Calculated properties

Compound	Space group	System	Theory	Remark	Result
Rb4CsH5	R-3m	-	PET-MAD-S 1.6 (machine-learned potential)	-	shear modulus (VRH average) 9.14 GPa; E_Hill 21.78 GPa; elastic tensor component C11 23.10 GPa; elastic tensor component C12 4.55 GPa; elastic tensor component C13 7.56 GPa; elastic tensor component C33 20.35 GPa
BaAgSeF	P4/nmm, #129	Se vacancy (VSe)	r2SCAN with HSE06 band edges	-	emission bandwidth at 300 K for electron capture by a center of charge +1 0.41 eV
V-Cr compound V12Cr	R-3m, #166	-	DFT-r2SCAN	-	site-resolved magnetic moment (Cr) -0.30 Bohr magnetons
CrH2P3O10·2H2O	P2/c, #13	-	r2SCAN+U+rVV10 shifted to the HSE06 gap	-	direct absorption onset at α = 1 μm⁻¹ 5.56 eV; computed absorption threshold measured from the band-gap energy 0.16 eV; direct absorption onset at α = 10 μm⁻¹ 7.09 eV; absorption coefficient at 589 nm from direct transitions 0.00 per μm; ideal solar cell efficiency for a 0.5 μm thick absorber with direct absorption only 0.0 %
AlIr2O6 (aluminum iridium oxide)	Pnnm, #58	-	DFT-r2SCAN	-	atomic volume 10.1 Å³ per atom
Y2MgZn	P4/mmm	-	DFT-r2SCAN	metallic, and in good metals electrons carry most of the heat	electronic part of the thermal conductivity at 300 K derived from the electrical resistivity via the W–F law 10 W/m-K; bulk modulus divided by modulus of rigidity 1.86; longitudinal speed of sound 4.45 km s⁻¹; transverse sound velocity 2.49 km s⁻¹; v_m 2.77 km s⁻¹; Debye temperature T_D 282 K; lower limit of lattice thermal conductivity 0.61 W/m-K
Cd2GeSiP4	I-4, #82	O replacing P (OP)	r2SCAN with HSE06 band edges	-	emission bandwidth at 300 K for electron capture by a center of charge 0 0.40 eV
Pb2SnS3	Imm2	-	DFT-HSE06	-	computed band gap E_g 0.38 eV
Mn2Co5SiB2	P4/mbm	-	DFT-r2SCAN	-	fractional change in magnetic moment per fractional change in volume 0.64; bulk modulus (K) 234 GPa
CoFeP2O7	P1, #1	-	r2SCAN+U	has imaginary modes; without LO-TO splitting	maximum zone-center phonon frequency (no LO-TO splitting) 1118 1/cm
Cu-Au-Be compound Cu3Au2Be2	C2/m, #12	-	DFT-r2SCAN	-	CIELAB lightness 87; CIE a* 1; b* 11; colour coordinate C* (CIELAB) 11
CaGd2S2F4	I4/mmm, #139	-	DFT-r2SCAN	-	hull distance 0.0 meV/atom; cohesive energy E_c 5.79 eV/atom; D_calc 5.82 g/cm^3